Calculated properties

At the r2SCAN+rVV10 level, hexagonal Pt2B(0001) on stannite Cu2CdSnTe4(101) (remark: this method failed a lab check: work of separation) shows an interfacial work of separation of 1.86 J/m2.

According to r2SCAN+rVV10, cubic ZnSe(110) on cubic ZnGa2O4(110) has an interfacial work of separation of 0.956 J/m2, a smallest cross-interface atomic separation of 1.97 Å and an interface dipole potential step ΔV of -0.0168 eV.

According to r2SCAN+rVV10, orthorhombic Ta3S2(010) on cubic HfPdSn(110) (remark: this method failed a lab check: work of separation) has an interfacial work of separation of 1.19 J/m2.

At the r2SCAN+rVV10 level, orthorhombic SrRuO3(010) on cubic ScPd3(100) shows an interfacial work of separation of 4.07 J/m2, a smallest cross-interface atomic separation of 2.05 Å and a contact potential difference Φ(SrRuO3) − Φ(ScPd3) of 0.710 eV.

According to r2SCAN+rVV10, P63/mmc Mg(0001) on R32 Ni3S2(10-11) has an interfacial work of separation of 1.55 J/m2, a smallest cross-interface atomic separation of 2.43 Å and a contact potential difference Φ(Mg) − Φ(Ni3S2) of -0.857 eV.